First-principles data

1. rhombohedral CuRhNiSr in R3m: r2SCAN electric field gradient Vzz at Sr -8.99 ×10²¹ V/m², electric field gradient asymmetry η at the strontium nucleus 0.00, Sr NQCC (absolute value) 66.3 MHz, highest nuclear quadrupole resonance frequency of strontium 11.0 MHz, electric field gradient Vzz at Ni -6.76 ×10²¹ V/m², electric field gradient asymmetry η at the nickel nucleus 0.00
2. tetragonal CH3NdO7S in P43: r2SCAN+rVV10 electric field gradient Vzz at C 4.49 ×10²¹ V/m², electric field gradient asymmetry η at the carbon nucleus 0.56, electric field gradient Vzz at S 0.85 ×10²¹ V/m², electric field gradient asymmetry η at the sulfur nucleus 0.69, S NQCC (absolute value) 1.43 MHz, highest nuclear quadrupole resonance frequency of sulfur 0.769 MHz
3. monoclinic TaAsO4 in C2/m: r2SCAN+rVV10 electric field gradient Vzz at Ta -28.2 ×10²¹ V/m², electric field gradient asymmetry η at the tantalum nucleus 0.11, Ta NQCC (absolute value) 2164 MHz, highest nuclear quadrupole resonance frequency of tantalum 463 MHz, electric field gradient Vzz at As -28.7 ×10²¹ V/m², electric field gradient asymmetry η at the arsenic nucleus 0.33
4. monoclinic BiPt2Pd8 in C2/m: r2SCAN electric field gradient Vzz at Bi -3.46 ×10²¹ V/m², electric field gradient asymmetry η at the bismuth nucleus 0.36, Bi NQCC (absolute value) 35.3 MHz, highest nuclear quadrupole resonance frequency of bismuth 5.81 MHz
5. La2Pt6SnB in R-3m: r2SCAN electric field gradient Vzz at B -0.04 ×10²¹ V/m², electric field gradient asymmetry η at the boron nucleus 0.00, B NQCC (absolute value) 0.044 MHz, highest nuclear quadrupole resonance frequency of boron 0.022 MHz
6. trigonal Fe2Cr3V4 in P-3m1: r2SCAN electric field gradient Vzz at Fe 0.80 ×10²¹ V/m², electric field gradient asymmetry η at the iron nucleus 0.00
7. rhombohedral Al2Zn15Sc2 in R-3m: r2SCAN electric field gradient Vzz at Sc 0.53 ×10²¹ V/m², electric field gradient asymmetry η at the scandium nucleus 0.00, Sc NQCC (absolute value) 2.81 MHz, highest nuclear quadrupole resonance frequency of scandium 0.603 MHz, electric field gradient Vzz at Al -2.01 ×10²¹ V/m², electric field gradient asymmetry η at the aluminum nucleus 0.00
8. BaSrSn4 in P2/m: r2SCAN electric field gradient Vzz at Ba 3.34 ×10²¹ V/m², electric field gradient asymmetry η at the barium nucleus 0.42, Ba NQCC (absolute value) 19.1 MHz, highest nuclear quadrupole resonance frequency of barium 9.81 MHz, electric field gradient Vzz at Sr 2.28 ×10²¹ V/m², electric field gradient asymmetry η at the strontium nucleus 0.42
9. trigonal MoNb4Ba7O20 in P3m1: r2SCAN electric field gradient Vzz at Mo 1.07 ×10²¹ V/m², electric field gradient asymmetry η at the molybdenum nucleus 0.00, Mo NQCC (absolute value) 0.569 MHz, highest nuclear quadrupole resonance frequency of molybdenum 0.171 MHz
10. monoclinic Tl3BSe2S in P21/m: r2SCAN+rVV10 electric field gradient Vzz at S -6.15 ×10²¹ V/m², electric field gradient asymmetry η at the sulfur nucleus 0.61, S NQCC (absolute value) 10.3 MHz, highest nuclear quadrupole resonance frequency of sulfur 5.47 MHz
11. orthorhombic diiron silicide in Pnma: r2SCAN electric field gradient Vzz at Si -2.02 ×10²¹ V/m², electric field gradient asymmetry η at the silicon nucleus 0.30
12. Ag3MnF6 in P21/c: r2SCAN+U electric field gradient Vzz at Mn -5.99 ×10²¹ V/m², electric field gradient asymmetry η at the manganese nucleus 0.18, Mn NQCC (absolute value) 47.8 MHz, highest nuclear quadrupole resonance frequency of manganese 14.3 MHz
13. orthorhombic CoFe2 in Cmmm: r2SCAN electric field gradient Vzz at Co 0.40 ×10²¹ V/m², electric field gradient asymmetry η at the cobalt nucleus 0.09, Co NQCC (absolute value) 4.08 MHz, highest nuclear quadrupole resonance frequency of cobalt 0.874 MHz
14. monoclinic Al8Ir2Ge in C2/m: r2SCAN electric field gradient Vzz at Ge -6.76 ×10²¹ V/m², electric field gradient asymmetry η at the germanium nucleus 0.91, Ge NQCC (absolute value) 32.0 MHz, highest nuclear quadrupole resonance frequency of germanium 4.96 MHz
15. monoclinic RuGaCa2O6 in P21/c: r2SCAN electric field gradient Vzz at Ca -2.19 ×10²¹ V/m², electric field gradient asymmetry η at the calcium nucleus 0.32, Ca NQCC (absolute value) 2.16 MHz, highest nuclear quadrupole resonance frequency of calcium 0.458 MHz, electric field gradient Vzz at Ga -0.90 ×10²¹ V/m², electric field gradient asymmetry η at the gallium nucleus 0.22
16. cubic N2H6Cl2 in Pa-3: r2SCAN+rVV10 electric field gradient Vzz at N 8.25 ×10²¹ V/m², electric field gradient asymmetry η at the nitrogen nucleus 0.00, N NQCC (absolute value) 4.08 MHz, highest nuclear quadrupole resonance frequency of nitrogen 3.06 MHz, electric field gradient Vzz at H 2.24 ×10²¹ V/m², electric field gradient asymmetry η at the hydrogen nucleus 0.09
17. tetragonal BiSnPd6 in P4/mmm: r2SCAN electric field gradient Vzz at Sn -2.10 ×10²¹ V/m², electric field gradient asymmetry η at the tin nucleus 0.00, electric field gradient Vzz at Bi 9.43 ×10²¹ V/m², electric field gradient asymmetry η at the bismuth nucleus 0.00, Bi NQCC (absolute value) 96.2 MHz, highest nuclear quadrupole resonance frequency of bismuth 16.0 MHz
18. orthorhombic InCu2La2 in Pbam: r2SCAN electric field gradient Vzz at In 9.21 ×10²¹ V/m², electric field gradient asymmetry η at the indium nucleus 0.15, In NQCC (absolute value) 172 MHz, highest nuclear quadrupole resonance frequency of indium 28.6 MHz
19. Pt2Sb in Cmc21: r2SCAN electric field gradient Vzz at Sb 2.44 ×10²¹ V/m², electric field gradient asymmetry η at the antimony nucleus 0.93, Sb NQCC (absolute value) 32.1 MHz, highest nuclear quadrupole resonance frequency of antimony 8.57 MHz
20. orthorhombic Al2Ru3Mn in Cmmm: r2SCAN electric field gradient Vzz at Mn 0.12 ×10²¹ V/m², electric field gradient asymmetry η at the manganese nucleus 0.63, Mn NQCC (absolute value) 0.955 MHz, highest nuclear quadrupole resonance frequency of manganese 0.268 MHz, electric field gradient Vzz at Al 0.17 ×10²¹ V/m², electric field gradient asymmetry η at the aluminum nucleus 0.65
21. TmCuS2 in Pnma: r2SCAN electric field gradient Vzz at Cu -3.15 ×10²¹ V/m², electric field gradient asymmetry η at the copper nucleus 0.11, Cu NQCC (absolute value) 16.8 MHz, highest nuclear quadrupole resonance frequency of copper 8.41 MHz
22. tetragonal Fe5Ta4Ti in P4/mmm: r2SCAN electric field gradient Vzz at Ti -0.49 ×10²¹ V/m², electric field gradient asymmetry η at the titanium nucleus 0.00, Ti NQCC (absolute value) 2.96 MHz, highest nuclear quadrupole resonance frequency of titanium 0.633 MHz
23. tetragonal Ga3Zn4PdBa2 in P-4m2: r2SCAN electric field gradient Vzz at Ba -2.56 ×10²¹ V/m², electric field gradient asymmetry η at the barium nucleus 0.80, Ba NQCC (absolute value) 14.6 MHz, highest nuclear quadrupole resonance frequency of barium 8.03 MHz, electric field gradient Vzz at Pd 7.70 ×10²¹ V/m², electric field gradient asymmetry η at the palladium nucleus 0.00
24. tetragonal Ni2CaAsP in I4mm: r2SCAN electric field gradient Vzz at Ca -0.53 ×10²¹ V/m², electric field gradient asymmetry η at the calcium nucleus 0.00, Ca NQCC (absolute value) 0.526 MHz, highest nuclear quadrupole resonance frequency of calcium 0.113 MHz, electric field gradient Vzz at Ni 1.77 ×10²¹ V/m², electric field gradient asymmetry η at the nickel nucleus 0.03
25. rhombohedral Co12ErB6 in R-3m: r2SCAN electric field gradient Vzz at B 0.74 ×10²¹ V/m², electric field gradient asymmetry η at the boron nucleus 0.67, B NQCC (absolute value) 0.727 MHz, highest nuclear quadrupole resonance frequency of boron 0.390 MHz
26. orthorhombic Cu6ZrY in Pmm2: r2SCAN electric field gradient Vzz at Y -3.27 ×10²¹ V/m², electric field gradient asymmetry η at the yttrium nucleus 0.55, electric field gradient Vzz at Zr 2.53 ×10²¹ V/m², electric field gradient asymmetry η at the zirconium nucleus 0.08, Zr NQCC (absolute value) 10.8 MHz, highest nuclear quadrupole resonance frequency of zirconium 3.22 MHz
27. orthorhombic InCo3La3 in Cmcm: r2SCAN electric field gradient Vzz at In 4.12 ×10²¹ V/m², electric field gradient asymmetry η at the indium nucleus 0.73, In NQCC (absolute value) 76.8 MHz, highest nuclear quadrupole resonance frequency of indium 12.2 MHz
28. tetragonal PdIr5La8 in I-4: r2SCAN electric field gradient Vzz at Pd -9.85 ×10²¹ V/m², electric field gradient asymmetry η at the palladium nucleus 0.00, Pd NQCC (absolute value) 157 MHz, highest nuclear quadrupole resonance frequency of palladium 47.1 MHz
29. rhombohedral MgPt3S6O24 in R3: r2SCAN electric field gradient Vzz at Mg -0.79 ×10²¹ V/m², electric field gradient asymmetry η at the magnesium nucleus 0.00, Mg NQCC (absolute value) 3.82 MHz, highest nuclear quadrupole resonance frequency of magnesium 1.15 MHz
30. monoclinic ZnRu2La6 in C2/m: r2SCAN electric field gradient Vzz at Ru 15.4 ×10²¹ V/m², electric field gradient asymmetry η at the ruthenium nucleus 0.15, Ru NQCC (absolute value) 171 MHz, highest nuclear quadrupole resonance frequency of ruthenium 51.1 MHz, electric field gradient Vzz at Zn 1.52 ×10²¹ V/m², electric field gradient asymmetry η at the zinc nucleus 0.68
31. YCuZn in Pnma: r2SCAN electric field gradient Vzz at Zn 3.24 ×10²¹ V/m², electric field gradient asymmetry η at the zinc nucleus 0.47, Zn NQCC (absolute value) 9.57 MHz, highest nuclear quadrupole resonance frequency of zinc 2.76 MHz
32. orthorhombic RhBi3O7 in C2221: r2SCAN electric field gradient Vzz at Rh 8.82 ×10²¹ V/m², electric field gradient asymmetry η at the rhodium nucleus 0.64